lithium potassium tungstate [P6_3, No. 173]; DFT-PBE; unit cell volume (14 atoms): 260.7 Å³
Mg5TiAl2 [C222]; hybrid DFT (HSE06); unit cell volume (16 atoms): 319.3 Å³; volume per atom: 19.96 Å³